Calculated properties

Task: estimate the MACE-MPA-0 (machine-learned potential) result for Cd2EuSb2 (P-3m1).
Answer: cell volume V (Z = 1) 150.9 Å³

Task: estimate the DFT (PBEsol) result for MnFe2Ge3 (Cmmm).
Answer: volume of the conventional unit cell (12 atoms) 168.2 Å³

Q: What does r2SCAN0 give for SbB4As3O16 (I-4)?
A: The unit cell volume (48 atoms) is 563.0 Å³ and the volume per atom is 11.73 Å³.

Q: What does DFT-LDA give for Ni3Al (Fm-3m)?
A: The unit cell volume (16 atoms) is 170.3 Å³.

Task: estimate the SG4 result for ZrPdAg (I4mm).
Answer: volume of the unit cell (Z = 2) 105.0 Å³

Task: estimate the r2SCAN meta-GGA result for SmAl2Sn2 (P-3m1).
Answer: cell volume V (Z = 1) 128.9 Å³

Q: What does r2SCAN meta-GGA give for Lu6TeO12 (R-3)?
A: The cell volume (hexagonal axes, 57 atoms) is 736.2 Å³.

Q: What does DFT (PBE) give for AgBiS (Pnma)?
A: The volume of the unit cell (Z = 4) is 351.3 Å³ and the volume per atom is 29.27 Å³.

Task: estimate the HSE06 hybrid DFT result for MgPd5Al2 (I4/mmm).
Answer: cell volume V (16 atoms) 236.3 Å³

Q: What does r2SCAN meta-GGA give for ScMg3Zn8 (R3m)?
A: The volume of the unit cell (hexagonal axes, 36 atoms) is 582.8 Å³.

Task: estimate the r2SCAN+D3(BJ) result for AgAuAl2Se4 (I-4).
Answer: volume of the conventional unit cell 384.0 Å³ and number of atoms in the cell 16

Task: estimate the HSE06 hybrid DFT result for CdZn4S2Te3 (Cm).
Answer: unit cell volume 523.3 Å³, number of formula units Z 2 and volume per atom 26.16 Å³

Task: estimate the r2SCAN meta-GGA result for Ga2PSb (R3m).
Answer: cell volume (hexagonal axes) 293.0 Å³ and number of formula units Z 3

Q: What does DFT-LDA give for LaNi12B6 (Cmc21)?
A: The volume of the conventional unit cell (Z = 4) is 741.0 Å³.

Task: estimate the r2SCAN meta-GGA result for Ca3AgGa3Si2 (P-62m).
Answer: conventional cell volume 184.4 Å³ and number of atoms in the cell 9

Task: estimate the r2SCAN+rVV10 result for Sc5Ge4Se14 (C2/m).
Answer: unit cell volume 1144 Å³ and number of formula units Z 2

Q: What does WC give for LaAuZn2Sn (I4mm)?
A: The cell volume (10 atoms) is 215.9 Å³.

Task: estimate the r2SCAN meta-GGA result for Co2FeGa (Fm-3m).
Answer: unit-cell volume 182.2 Å³, number of atoms in the cell 16 and volume per atom 11.39 Å³

Task: estimate the HSE06 hybrid DFT result for MgCd2Te3 (Cc).
Answer: conventional cell volume (24 atoms) 835.4 Å³

Task: estimate the r2SCAN meta-GGA result for Ca2CuAg (Amm2).
Answer: volume of the conventional unit cell 202.2 Å³, number of atoms in the cell 8 and volume per atom 25.27 Å³

Q: What does r2SCAN+rVV10 give for Y2AgInTe4 (R3m)?
A: The volume of the conventional unit cell (hexagonal axes, Z = 3) is 777.4 Å³.

Task: estimate the r2SCAN meta-GGA result for NbPd6Ag (P4/mmm).
Answer: cell volume 123.3 Å³ and number of atoms in the cell 8

Task: estimate the r2SCAN+rVV10 result for C7H18Br2N4OPdS (P-1).
Answer: unit cell volume (Z = 2) 677.3 Å³

Task: estimate the DFT (PBEsol) result for CdZnO2 (Pmc2_1).
Answer: cell volume 111.2 Å³ and number of formula units Z 2